Simulation summary

[AM05] Y-Hf-Ru compound YHfRu2 (P4/mmm): cell volume = 70.69 Å³, number of atoms in the cell = 4